Calculations on monoclinic ordered CaMnRhAs0.5P1.5 (C2) with DFT (r2SCAN) yield an average distance between P and its 5 nearest neighbours of 2.368 angstrom and an average distance between As and its 5 nearest neighbours of 2.450 angstrom.